Simulation summary

Calculations on Co$_{2}$Sn$_{3}$S$_{3}$ (space group R$\bar{3}$) (partner: MgO(001)) with r²SCAN+rVV10 yield a work of adhesion to MgO(001) by r2SCAN+rVV10 of 0.25 J/m², a wetting ratio with MgO(001) by r2SCAN+rVV10 of 0.10 and an energy of the interface with MgO(001) by r2SCAN+rVV10 of 2.24 J/m². Calculations on TiVC2 (space group R-3m) (partner: MgO(001)) with r²SCAN+rVV10 yield a work of adhesion to MgO(001) by r2SCAN+rVV10 of 2.16 J/m², a wetting ratio with MgO(001) by r2SCAN+rVV10 of 0.59 and an energy of the interface with MgO(001) by r2SCAN+rVV10 of 0.92 J/m².